First-principles data

According to r2SCAN, LaMg2AuGe in I4mm has a states at the Fermi level of 0.30 per eV per atom. At the HSE06 level, Na6Nb8O15(PO4)5 in R32 shows a calculated least direct gap of 0.40 eV. At the HSE06 level, BaNp(PO4)2 in C2/c, #15 shows a calculated band gap of 3.85 eV. According to r²SCAN+rVV10, K4CuAuSb2 in C2/m, #12 has an energy of formation of -0.49 eV per atom. At the r²SCAN with HSE06 band edges level, V_Au in BaAu2O4 in I4_1/a, #88 shows a zero phonon line (hole capture at charge -1) of 1.60 eV, a relaxation energy (hole capture at charge -1) of 0.31 eV, a mean phonon energy (hole capture at charge -1) of 40 meV, a lower bound on the Huang Rhys factor (hole capture at charge -1) of 7.8, a classical barrier to nonradiative capture (hole capture at charge -1) of 1.34 eV and an emission peak if radiative (hole capture at charge -1) of 1.29 eV. At the r2SCAN level, LaRhPtGe2 in P4/nmm, #129 shows an interband ε2 (0.5 eV) of 34, an interband ε2 (0.75 eV) of 47, an interband ε2 (1 eV) of 35, an interband ε2 (1.25 eV) of 32, an interband ε2 (1.5 eV) of 21 and an interband ε2 (2 eV) of 16. According to PET-OMAD-S (machine-learned potential), WC-type molybdenum monocarbide (+3% equibiaxial strain in (10-10)) (remark: without LO-TO splitting) has a top optical phonon of 538 cm⁻¹. According to r2SCAN, Na3NiH5 in Cmcm, #63 has a field gradient Vzz (Ni) of -13.1 ×10²¹ V/m², a field gradient's asymmetry (Ni) of 0.49, a quadrupole coupling size (Ni) of 51.3 MHz and a highest NQR line (Ni) of 26.6 MHz. At the r2SCAN level, Y3Ni8Sn in R3m, #160 shows a net spin moment (with spin-orbit coupling) of 0.22 μB per formula unit. According to r2SCAN, Nb2Mn3Ni in P6_3/mmc, #194 has an elastic constant (C11) of 239 GPa, an elastic constant (C12) of 41.0 GPa, an elastic constant (C13) of 91.2 GPa, an elastic constant (C33) of 309 GPa and an elastic constant (C44) of 91.6 GPa. At the r²SCAN+rVV10 level, Y2Ag3Sb3 in R3c, #161 shows an energy of formation of -0.62 eV per atom. According to r2SCAN, VSn2 in P6_222, #180 has a field gradient Vzz (V) of -0.96 ×10²¹ V/m², a field gradient's asymmetry (V) of 0.50, a quadrupole coupling size (V) of 1.21 MHz, a highest NQR line (V) of 0.253 MHz, a field gradient Vzz (Sn) of -7.89 ×10²¹ V/m² and a field gradient's asymmetry (Sn) of 0.11. At the r²SCAN + SOC level, PdTaF6 in I4/mmm, #139 shows a spin magnetisation of 0.07 T. According to r²SCAN+rVV10, amorphous Sb19S81 (remark: a learned potential made the glass) has a harmonic heat capacity (500 K) of 0.487 J/(g K) and a harmonic heat capacity (600 K) of 0.493 J/(g K). According to r²SCAN with HSE06 band edges, Cl_O in Sr2TiO(PO4)2 in Cc, #9 (site 4a: 0.0 0.21 0.0) (remark: further charges may be stable) has an emission width at 300 K (hole capture at charge 0) of 0.70 eV. According to r2SCAN, La4InSnO in Cmcm, #63 has a net spin moment (with spin-orbit coupling) of 0.36 μB per formula unit.